DFT results

dysprosium aluminum silicide (DyAl₂Si₂) [P3̄m1]
functional: r2SCAN
unit-cell volume: 99.35 Å³
number of atoms in the cell: 5

B₅Bi₂PSb₂ [Imm2]
functional: mBEEF
cell volume V (20 atoms): 348.6 Å³

Ag2Sb2O7 [C2/m]
functional: HISS
volume of the conventional unit cell: 327.2 Å³
number of formula units Z: 2

Co3Ni2Si10 [R-3m]
functional: PBE
volume of the conventional unit cell (hexagonal axes): 583.7 Å³
number of formula units Z: 3